We ran r2SCAN + spin-orbit coupling on CB electrons in La2AgGaS5 (No. 36) and found that its (S²σ/τ)_max at T = 300 K is 9.4 ×10¹⁰ W/(m K² s), its (S²σ/τ)_max at T = 600 K is 17 ×10¹⁰ W/(m K² s) and its (S²σ/τ)_max at T = 900 K is 24 ×10¹⁰ W/(m K² s).
We ran r²SCAN on V3Mo5 (No. 123) (pressurized to 8 GPa) and found that its ΔV/V is -3.017 %.